First-principles data

K₃Np₂ScTe₆ (C2/m); r²SCAN+rVV10; separation of the two highest valence bands in the VBM spin channel 0.10 eV